PtGeTe [Pca21, No. 29], temperature: 600, bands: hse06, carriers: holes, doping: 19 by r²SCAN's bands fitted to HSE06's (with spin-orbit coupling) → energy gap Eg of the band structure used, at the HSE06+SOC level 0.33 eV